First-principles data

Task: estimate the r²SCAN+rVV10 result for amorphous gallium-tellurium-sulfur (22 at.% Ga, 53 at.% Te and 25 at.% S) (remark: a learned potential made the glass; the alloy has partly unmixed; this method failed its lab check; its conductivities tend to be low).
Answer: Allen-Feldman thermal conductivity at 100 K 0.126 W/mK, Allen-Feldman thermal conductivity at 150 K 0.133 W/mK, Allen-Feldman thermal conductivity at 200 K 0.136 W/mK, Allen-Feldman thermal conductivity at 250 K 0.137 W/mK, Allen-Feldman thermal conductivity at 400 K 0.139 W/mK and Allen-Feldman thermal conductivity at 500 K 0.140 W/mK

Q: What does r2SCAN give for rhombohedral magnesium hexafluorotitanate (MgTiF$_6$) [R$\bar{3}$]?
A: The elastic tensor component C$_{11}$ is 53.3 GPa, the elastic tensor component C$_{12}$ is -28.5 GPa, the elastic tensor component C$_{13}$ is 14.3 GPa, the elastic tensor component C$_{33}$ is 85.6 GPa, the elastic tensor component C$_{44}$ is 41.7 GPa and the elastic tensor component C$_{14}$ is -19.2 GPa.

Q: What does r2SCAN give for trigonal NaLiZnTe$_2$ [P3m1] ((0001) in-plane biaxial strain of -1.5%)?
A: The theoretical bandgap is 1.51 eV.

Task: estimate the r²SCAN+rVV10 with dielectric-dependent hybrid r²SCAN band edges result for a film of ZnTe(100) [F$\bar{4}$3m] on CdS(100) [F$\bar{4}$3m], coincidence cell 2.
Answer: valence band offset ΔE$_v$ (positive if lower in CdS) 1.51 eV

Q: What does HSE06 give for Ga on Sr's site in Sr3Ga4O9 [P-1] (site 2i at 0.31 0.21 0.46)?
A: The (+1/-1) charge transition level above the VBM is 3.82 eV and the (+1/-1) charge transition level below the CBM is 0.86 eV.

Task: estimate the r2SCAN result for orthorhombic IrCuZn$_4$ [Cmcm].
Answer: density of states at the Fermi energy 0.22 per eV per atom

Q: What does r2SCAN give for Ca5Pd2Au [I4/mcm]?
A: The volume-normalized absorption cross section of a small nanosphere in water (400–700 nm) is 39 μm²/μm³ and the volume-normalized absorption cross section of a small nanosphere in water (700–1350 nm) is 6.5 μm²/μm³.

Q: What does r2SCAN give for La4PdPt2 [C2/m] (remark: metallic, and in good metals electrons carry most of the heat)?
A: The ratio of bulk to shear moduli (K/G) is 3.07, the compressional wave velocity is 2.92 km s⁻¹, the v$_t$ is 1.39 km s⁻¹, the average speed of sound is 1.56 km s⁻¹, the Debye temperature (Θ$_D$) is 150 K and the amorphous limit of the lattice thermal conductivity is 0.33 W/mK.

Task: estimate the HSE06 result for tetragonal CrRh$_2$S$_4$ [P4$_1$22].
Answer: theoretical bandgap 0.18 eV

Q: What does r²SCAN+rVV10 give for a TiN(001) coating on HfO$_2$(100) (polar orthorhombic hafnia type) (remark: this method failed a lab check: a work of adhesion's change between two substrates)?
A: The ideal work of separation (W$_{sep}$) is 1.86 J/m2, the adhesion energy W$_{ad}$ (capped at twice the metal's surface energy) is 1.86 J/m2 and the wetting angle is 88 °.

Task: estimate the HSE06 + spin-orbit coupling result for As2Te5 [C2/m].
Answer: Seebeck coefficient at zero doping and 300 K with 1/τ(E) ∝ DOS(E) 14 μV K⁻¹, Seebeck coefficient at zero doping and 600 K with 1/τ(E) ∝ DOS(E) -2 μV K⁻¹ and Seebeck coefficient at zero doping and 900 K with 1/τ(E) ∝ DOS(E) -19 μV K⁻¹

Task: estimate the HSE12 result for rhombohedral KRhSe$_2$ [R3m] (+3% biaxial strain in (0001), no Poisson relaxation).
Answer: softest optical mode frequency at q = 0 (negative if unstable) 87.26 cm⁻¹

Q: What does r2SCAN give for tetragonal Ti$_4$RhZn [P4/mmm]?
A: The elastic tensor component C$_{11}$ is 246 GPa, the elastic tensor component C$_{12}$ is 91.6 GPa, the elastic tensor component C$_{13}$ is 115 GPa, the elastic tensor component C$_{33}$ is 172 GPa, the elastic tensor component C$_{44}$ is 102 GPa and the elastic tensor component C$_{66}$ is 77.8 GPa.

Task: estimate the r2SCAN result for ZnHfN2 [P3m1] (temperature: 300).
Answer: lattice thermal conductivity κ$_L$ in the c direction at 300 K from the phonon BTE with the r2SCAN functional 7.71 W/mK

Q: What does r2SCAN give for orthorhombic TaNi$_2$Ir [Cmcm]?
A: The bulk elastic modulus is 274 GPa.

Task: estimate the r2SCAN result for rhombohedral CaZn$_{17}$Al [R3m].
Answer: resistivity–mean free path product along the worst axis 15.7 ×10⁻¹⁶ Ω m²